Calculated properties

CFeMgY2 in P4/mmm | r2SCAN | logarithmic volume derivative of the magnetic moment: 1.32 | bulk modulus under hydrostatic loading: 80.5 GPa
BaCaCd2Ag2 in P-3m1 | PET-OMAD-S (machine-learned potential) | formation energy per atom: -0.30 eV atom⁻¹
Zr4O2SbS in P-6m2 | PBEsol | formation energy per atom: -1.77 eV atom⁻¹
Au3Ca4Ge in Pmm2 | r2SCAN | L* (CIELAB colour): 75 | a*: 2 | b* (CIELAB color): 9 | C*: 9
SrCaNi2As2 in P-3m1 | r2SCAN | logarithmic volume derivative of the magnetic moment: -1.13 | bulk modulus under hydrostatic loading: 74.7 GPa
C20H30MnN16O4S2 in P-1 | r2SCAN+rVV10 | energy offset ΔE to the next same-spin valence band: 0.04 eV | magnitude of the VBM offset between spin channels: 1.38 eV
Cd2F8Rh in C2/m | r2SCAN | electron effective mass along a direction 9° from [001]: 8.6 m0 | effective electron mass at 9° to the a* axis: 11 m0 | me*[010]: 17 m0
AuCu3-type TbTl3 | r2SCAN (remark: not the ground state) | density of states within about 0.4 eV of the Fermi energy: 2.495 states/eV per atom | degree of spin polarisation around EF: -82.75 % | maximum local spin moment: 5.848 μB